DFT results

HfV2O7 (space group #205), O-site Cl, Wyckoff position 24d at (0.06, 0.7, 0.41) by r2SCAN with HSE06 band edges (remark: further charges may be stable) → (+/0) defect level above the top of the valence band 3.20 eV
BaAg2O2 (space group #141), O-site N by hybrid DFT (HSE06) → (+/0) defect level above the top of the valence band 0.48 eV, donor ionization energy (+/0) 2.58 eV, acceptor ionization energy (0/−) 1.50 eV, (0/−) defect level below the bottom of the conduction band 1.56 eV
orthorhombic SiS2, Si-site P by hybrid DFT (HSE06) → (+/0) defect level above the top of the valence band 2.21 eV, donor ionization energy (+/0) 1.63 eV, acceptor ionization energy (0/−) 2.33 eV, (0/−) defect level below the bottom of the conduction band 1.51 eV
Y3ScO6 (space group #148), Sc-on-Y antisite defect by r2SCAN with HSE06 band edges (remark: further charges may be stable) → (+/0) defect level above the top of the valence band 0.68 eV, donor ionization energy (+/0) 5.54 eV, acceptor ionization energy (0/−) 5.85 eV, (0/−) defect level below the bottom of the conduction band 0.36 eV
erbium pyrogermanate (Er2Ge2O7), Ge-site Sb by r2SCAN with HSE06 band edges (remark: 4f levels left out) → (+/−) defect level above the top of the valence band 3.65 eV, (+/−) defect level below the bottom of the conduction band 2.12 eV
LiAg2PS4 (space group #121), vacant S site by DD-RSH-CAM → (2+/+) defect level above the top of the valence band 0.61 eV, (2+/+) defect level below the bottom of the conduction band 2.77 eV, (+/0) defect level above the top of the valence band 0.85 eV, donor ionization energy (+/0) 2.53 eV
Al2SiO5 (space group #58), H in an interstitial position by hybrid DFT (HSE06) → (+/−) defect level above the top of the valence band 4.52 eV, (+/−) defect level below the bottom of the conduction band 2.30 eV
2H-WSe2, W-site Ga by hybrid DFT (HSE06) (remark: further charges may be stable) → acceptor ionization energy (0/−) 0.59 eV, (0/−) defect level below the bottom of the conduction band 0.93 eV
Sr2MgTeO6 (space group #12), Sr-site Li by r2SCAN with HSE06 band edges → acceptor ionization energy (0/−) 1.07 eV, (0/−) defect level below the bottom of the conduction band 3.51 eV
Al4SbAs3 (space group P-43m), interstitial H by r2SCAN+rVV10 with HSE06 band edges → (+/−) defect level above the top of the valence band 0.63 eV, (+/−) defect level below the bottom of the conduction band 0.72 eV
MgO, pair made of a vacant Mg site and a vacant O site by hybrid DFT (HSE06) → (+/0) defect level above the top of the valence band 0.46 eV, donor ionization energy (+/0) 6.08 eV, acceptor ionization energy (0/−) 3.81 eV, (0/−) defect level below the bottom of the conduction band 2.73 eV, (−/2−) defect level above the top of the valence band 5.01 eV, (−/2−) defect level below the bottom of the conduction band 1.53 eV
ZrO2 (space group P42/nmc), Co on Zr's site by DD-RSH-CAM (remark: further charges may be stable) → (3+/2+) defect level above the top of the valence band 0.62 eV, (3+/2+) defect level below the bottom of the conduction band 6.04 eV, (2+/−) defect level above the top of the valence band 1.97 eV, (2+/−) defect level below the bottom of the conduction band 4.69 eV, (−/2−) defect level above the top of the valence band 2.50 eV, (−/2−) defect level below the bottom of the conduction band 4.15 eV
KCa4(BO3)3 (space group Ama2), N on O's site, site 8c at 0.03 0.4 0.29 by DD-RSH-CAM → (2+/+) defect level above the top of the valence band 1.33 eV, (2+/+) defect level below the bottom of the conduction band 7.22 eV, (+/0) defect level above the top of the valence band 1.87 eV, donor ionization energy (+/0) 6.67 eV, acceptor ionization energy (0/−) 4.12 eV, (0/−) defect level below the bottom of the conduction band 4.42 eV
Ba2GaNbO6 (space group #225), Nb-site vanadium by r2SCAN with HSE06 band edges (remark: further charges may be stable) → (−/2−) defect level above the top of the valence band 3.53 eV, (−/2−) defect level below the bottom of the conduction band 1.28 eV, (2−/3−) defect level above the top of the valence band 4.53 eV, (2−/3−) defect level below the bottom of the conduction band 0.28 eV
Cd5SeS4 (space group #160), vacant S site, at (0, 0, 0.25), Wyckoff 3a by hybrid DFT (HSE06) (remark: further charges may be stable) → (2+/0) defect level above the top of the valence band 1.05 eV, (2+/0) defect level below the bottom of the conduction band 0.66 eV
Y2O2Te (space group #139), vacant Te site by r2SCAN with HSE06 band edges (remark: further charges may be stable; Its formation energy is below zero at every Fermi level, so either the crystal takes up this defect in bulk, or a competing phase that would limit it isn't listed) → (2+/+) defect level above the top of the valence band 1.46 eV, (2+/+) defect level below the bottom of the conduction band 0.19 eV, (+/0) defect level above the top of the valence band 1.60 eV, donor ionization energy (+/0) 0.05 eV
melt-quenched amorphous La0.1818Hf0.1818O0.6364, Hf-site Zr, mean across sites by DFT (r2SCAN) (remark: the same calculation in HSE06 failed its lab check; a learned potential made the glass) → (+/0) defect level above the top of the valence band 0.13 eV, acceptor ionization energy (0/−) 3.99 eV
BiZn2VO6 (space group #2), O-site F, site multiplicity 2, Wyckoff letter i, coordinates 0.36, 0.19, 0.49 by hybrid DFT (HSE06) (remark: further charges may be stable) → (+/0) defect level above the top of the valence band 3.10 eV, donor ionization energy (+/0) 0.95 eV
wurtsalt ZnZrN2, Zr interstitial by r2SCAN with HSE06 band edges (remark: further charges may be stable) → (+/0) defect level above the top of the valence band 2.34 eV, donor ionization energy (+/0) 0.87 eV, acceptor ionization energy (0/−) 2.49 eV, (0/−) defect level below the bottom of the conduction band 0.72 eV
amorphous Hf2Si2O5N2, Al on Si's site, mean over sites by hybrid DFT (HSE06) (remark: this method failed its lab check in oxides; a learned potential made the glass; the carrier often lies away from the defect) → acceptor ionization energy (0/−) 0.98 eV, (0/−) defect level below the bottom of the conduction band 3.41 eV
Mg4Sb2O9 (space group P-3c1), F on O's site, site 12g at 0.03 0.35 0.91 by hybrid DFT (HSE06) (remark: further charges may be stable) → (+/−) defect level above the top of the valence band 3.83 eV, (+/−) defect level below the bottom of the conduction band 0.99 eV
BaCu2GeS4 (space group P3121), Cu on Ba's site by DD-RSH-CAM → acceptor ionization energy (0/−) 0.91 eV, (0/−) defect level below the bottom of the conduction band 2.16 eV
monoclinic Ga2O3, pair made of Ga-site Ti and an O interstitial by DFT (r2SCAN) → (2+/+) defect level above the top of the valence band -0.16 eV, (+/−) defect level above the top of the valence band 1.54 eV
beta-NaBH4 (space group #137), Li in an interstitial position by DD-RSH-CAM (remark: further charges may be stable) → (+/0) defect level above the top of the valence band 7.80 eV, donor ionization energy (+/0) 2.14 eV
HfTi3O8 (space group P-1), interstitial Ti by r2SCAN with HSE06 band edges (remark: further charges may be stable) → (4+/3+) defect level above the top of the valence band 2.40 eV, (4+/3+) defect level below the bottom of the conduction band 1.66 eV, (3+/2+) defect level above the top of the valence band 3.06 eV, (3+/2+) defect level below the bottom of the conduction band 1.00 eV
Sr5P8 (space group #12), P-site C, site multiplicity 4, Wyckoff letter i, coordinates 0.29, 0, 0.74 by r2SCAN+rVV10 with HSE06 band edges → (2+/+) defect level above the top of the valence band 0.06 eV, (2+/+) defect level below the bottom of the conduction band 1.80 eV, (+/0) defect level above the top of the valence band 0.48 eV, donor ionization energy (+/0) 1.39 eV, acceptor ionization energy (0/−) 0.61 eV, (0/−) defect level below the bottom of the conduction band 1.26 eV
melt-quenched amorphous In0.1429Ga0.1429Zn0.1429O0.5714, In-site Pd, mean across sites by DFT (r2SCAN) (remark: the same calculation in HSE06 failed its lab check; a learned potential made the glass) → (+/0) defect level above the top of the valence band 0.36 eV, acceptor ionization energy (0/−) 1.11 eV, (−/2−) defect level above the top of the valence band 2.61 eV, (2−/3−) defect level above the top of the valence band 2.87 eV, (−/3−) defect level above the top of the valence band 2.79 eV
4H-SiC (space group P63mc), interstitial Cr by DD-RSH-CAM → (3+/2+) defect level above the top of the valence band 0.88 eV, (3+/2+) defect level below the bottom of the conduction band 2.48 eV, (2+/+) defect level above the top of the valence band 1.56 eV, (2+/+) defect level below the bottom of the conduction band 1.79 eV, donor ionization energy (+/0) 0.47 eV
CuMgVO4 (space group #63), Mg-site Fe by r2SCAN with HSE06 band edges → (+/0) defect level above the top of the valence band 1.17 eV, donor ionization energy (+/0) 1.47 eV, acceptor ionization energy (0/−) 2.31 eV, (0/−) defect level below the bottom of the conduction band 0.33 eV
GaSe (space group #12), Se-site Cl, site multiplicity 4, Wyckoff letter i, coordinates 0.04, 0, 0.33 by hybrid DFT (HSE06) → (+/−) defect level above the top of the valence band 1.68 eV, (+/−) defect level below the bottom of the conduction band 0.48 eV
Ba2CaBi2 (space group Cmc21), K on Ba's site, site 4a at 0 0.04 0 by r2SCAN+rVV10 with HSE06 band edges → acceptor ionization energy (0/−) 0.04 eV, (0/−) defect level below the bottom of the conduction band 1.32 eV
PbVSbO6 (space group P312), Pb vacancy by hybrid DFT (HSE06) (remark: The perfect crystal gains by a distortion that a defect or a carrier set off in another calculation, so it is probably unstable at 0 K, and these numbers are for the undistorted form) → (2+/2−) defect level above the top of the valence band 0.30 eV, (2+/2−) defect level below the bottom of the conduction band 1.31 eV